r2SCAN meta-GGA run on Suzuki phase Na6MnCl8 finished: unit cell volume = 1369 Å³, number of atoms in the cell = 60
GGA-PBEsol run on Ba3STe2 [P-3m1, trigonal] finished: unit cell volume (6 atoms) = 230.4 Å³
DFT-LDA run on Mg3HgF8 [Pmmm, orthorhombic] finished: unit cell volume = 147.3 Å³, number of atoms in the cell = 12, volume per atom = 12.28 Å³
PBE+D3 run on cubic Rb3Bi [Fm-3m, cubic] finished: unit cell volume = 739.8 Å³, number of formula units Z = 4
GGA-PBEsol run on NaNbO3 [P4mm, tetragonal] finished: unit cell volume = 61.90 Å³, number of atoms in the cell = 5
MS-PBEl run on V2GaC [R-3m] finished: unit cell volume (hexagonal axes) = 143.3 Å³, number of atoms in the cell = 12
r2SCAN+rVV10 run on Mg5P2Te2 [P-3m1, trigonal] finished: unit cell volume (72 atoms) = 1602 Å³
BEEF-vdW run on Ir3NiCu2 [P4mm, tetragonal] finished: unit cell volume (6 atoms) = 80.13 Å³, volume per atom = 13.35 Å³
GGA-PBEsol run on MoCo2 [Fd-3m, cubic] finished: unit cell volume = 278.9 Å³, number of atoms in the cell = 24
GGA-PBEsol run on Sc3CoAu2 [P4/mmm, tetragonal] finished: unit cell volume (Z = 1) = 105.0 Å³
BEEF-vdW run on LaAgGe2Al [I-4m2] finished: unit cell volume = 214.4 Å³, number of atoms in the cell = 10
r2SCAN meta-GGA run on Ti2Ni3Cu3 [R32] finished: unit cell volume (hexagonal axes) = 292.3 Å³, number of atoms in the cell = 24
r2SCAN meta-GGA run on FeCo2GaC [P4/mmm, tetragonal] finished: unit cell volume = 52.94 Å³, number of atoms in the cell = 5
GGA-PBE run on PbHfO3 [P4mm] finished: unit cell volume (Z = 1) = 73.43 Å³
r2SCAN meta-GGA run on Hf3PbN [Cmcm, orthorhombic] finished: unit cell volume (20 atoms) = 370.4 Å³, volume per atom = 18.52 Å³
EAM (force field) run on CsCl-type AuMg finished: unit cell volume (2 atoms) = 38.17 Å³
GGA-PBEsol run on Li4Ag2Te3 [P-3m1] finished: unit cell volume (9 atoms) = 206.3 Å³
r2SCAN+rVV10 run on Nb5Se4 [I4/m, tetragonal] finished: unit cell volume (18 atoms) = 337.1 Å³
r2SCAN+rVV10 run on Rb2MgGeBr6 [P21, monoclinic] finished: unit cell volume = 621.6 Å³, number of formula units Z = 2, volume per atom = 31.08 Å³
r2SCAN meta-GGA run on Y2NiFeO6 [P21/c] finished: unit cell volume (Z = 2) = 217.4 Å³
r2SCAN+U run on CrP4O11 [P21/c, monoclinic] finished: unit cell volume (Z = 4) = 885.1 Å³
HSE06 hybrid DFT run on MgCN2 [R-3m, rhombohedral] finished: unit cell volume (hexagonal axes, 12 atoms) = 130.6 Å³
r2SCAN meta-GGA run on MgTiN2 [Pnma, orthorhombic] finished: unit cell volume (16 atoms) = 183.0 Å³
r2SCAN+rVV10 run on LuYTe6 [Amm2, orthorhombic] finished: unit cell volume = 472.6 Å³, number of formula units Z = 2, volume per atom = 29.54 Å³